First-principles data

According to r2SCAN+rVV10 with HSE06 band edges, a magnesium-on-scandium substitution (Mg$_{\mathrm{Sc}}$) in rhombohedral BiScTe$_{3}$ (bismuth scandium telluride) (R3m) has a transition level above valence band (0/-1) of 0.01 eV and a transition level below conduction band (0/-1) of 1.28 eV.
At the r2SCAN with HSE06 band edges level, Cl on O's site in ZnSe2O5 (Pbcn) (site 4c at 0 0.43 0.25) (remark: further charges may be stable) shows a transition level above valence band (+1/-1) of 2.48 eV and a transition level below conduction band (+1/-1) of 1.92 eV.
At the HSE06 level, a missing bismuth atom (V$_{\mathrm{Bi}}$) in chekhovichite (Bi$_{2}$Te$_{2}$O$_{5}$(TeO$_{3}$)$_{2}$) (Wyckoff 4e, x = 0.14, y = 0.12, z = 0.08) shows a transition level above valence band (-1/-3) of 1.40 eV and a transition level below conduction band (-1/-3) of 2.67 eV.
At the HSE06 level, a boron-on-silicon substitution (B$_{\mathrm{Si}}$) in monoclinic K$_{6}$Si$_{2}$O$_{7}$ (P2$_{1}$/c) shows a transition level above valence band (+1/0) of 1.11 eV, a transition level below conduction band (+1/0) of 4.15 eV, a transition level above valence band (0/-1) of 1.82 eV and a transition level below conduction band (0/-1) of 3.43 eV.
According to r2SCAN with HSE06 band edges, a fluorine-on-sulfur substitution (F$_{\mathrm{S}}$) in monoclinic AgAlSeS (Cc) has a transition level above valence band (+1/-1) of 1.89 eV and a transition level below conduction band (+1/-1) of 0.79 eV.
At the DD-RSH-CAM level, a magnesium-on-gallium substitution (Mg$_{\mathrm{Ga}}$) in wolframite-type GaTaO$_{4}$ (P2/c) shows a transition level above valence band (+1/0) of 1.61 eV, a transition level below conduction band (+1/0) of 4.74 eV, a transition level above valence band (0/-1) of 1.71 eV and a transition level below conduction band (0/-1) of 4.64 eV.
According to HSE06, a lanthanum–hydrogen defect pair (La$_{\mathrm{Al}}$–H$_{\mathrm{i}}$) in corundum (Al$_{2}$O$_{3}$) (remark: the host may rearrange around La_Al–H_i(+3)) has a transition level above valence band (+3/+2) of 0.10 eV and a transition level below conduction band (+3/+2) of 8.01 eV.
According to r2SCAN with HSE06 band edges, a silicon-on-gallium substitution (Si$_{\mathrm{Ga}}$) in orthorhombic Ga$_{3}$Al$_{2}$P$_{3}$S$_{3}$ (Pmm2) (1a site at (0, 0, 0)) (remark: further charges may be stable) has a transition level above valence band (+1/-1) of 2.50 eV and a transition level below conduction band (+1/-1) of 0.17 eV.
According to r2SCAN with HSE06 band edges, interstitial sulfur (S$_{\mathrm{i}}$) in orthorhombic RhSbS$_{3}$ (Pnma) (remark: further charges may be stable) has a transition level above valence band (0/-2) of 1.23 eV and a transition level below conduction band (0/-2) of 0.02 eV.
At the HSE06 level, an aluminum-on-zinc substitution (Al$_{\mathrm{Zn}}$) in ZrCuSiAs-type LaZnAsO shows a transition level above valence band (+1/0) of 1.31 eV and a transition level below conduction band (+1/0) of 0.00 eV.
According to DD-RSH-CAM, a missing selenium atom (V$_{\mathrm{Se}}$) in tetragonal ordered CdSe$_{0.5}$S$_{0.5}$ (P-4m2) (remark: further charges may be stable) has a transition level above valence band (+2/0) of 1.49 eV and a transition level below conduction band (+2/0) of 0.78 eV.
According to r2SCAN with HSE06 band edges, a zirconium-on-scandium substitution (Zr$_{\mathrm{Sc}}$) in monoclinic Sc$_{2}$Se$_{3}$ (scandium selenide) (C2/m) (4g site at (0, 0.33, 0)) has a transition level above valence band (+1/0) of 1.39 eV and a transition level below conduction band (+1/0) of 0.01 eV.
At the r2SCAN level, a boron–hydrogen defect pair (B$_{\mathrm{Si}}$–H$_{\mathrm{i}}$) in β-Si$_{3}$N$_{4}$ shows a transition level above valence band (0/-2) of 3.42 eV.
According to r2SCAN with HSE06 band edges, a missing calcium atom (V$_{\mathrm{Ca}}$) in dolomite-type CaSn(BO$_{3}$)$_{2}$ has a transition level above valence band (-1/-2) of 2.13 eV and a transition level below conduction band (-1/-2) of 3.75 eV.
According to r2SCAN with HSE06 band edges, an aluminum-on-magnesium substitution (Al$_{\mathrm{Mg}}$) in trigonal BaSr$_{2}$MgSi$_{2}$O$_{8}$ (P-3m1) (remark: further charges may be stable) has a transition level above valence band (+1/-1) of 6.52 eV and a transition level below conduction band (+1/-1) of 0.14 eV.
At the HSE06 level, interstitial hafnium (Hf$_{\mathrm{i}}$) in cubic Hf$_{3}$GeO$_{8}$ (P-43m) shows a transition level above valence band (+4/+3) of 3.09 eV, a transition level below conduction band (+4/+3) of 3.01 eV, a transition level above valence band (+3/+2) of 3.45 eV and a transition level below conduction band (+3/+2) of 2.65 eV.